La2C2N4BrCl in Pm, 1 + 1 superlattice | DFT (r2SCAN) | average distance between Cl and its 16 nearest neighbours 3.316 Å | average distance between Br and its 16 nearest neighbours 3.316 Å